DFT results

## alpha-bismuth ferrite
r²SCAN+U, for one domain at 0 K results
magnitude of d$_{33}$ along [001]: 17.1 pC/N

## AlGaCa$_2$O$_5$ (space group No. 46)
r²SCAN, for one domain at 0 K results
magnitude of d$_{33}$ along [001]: 2.9 pC/N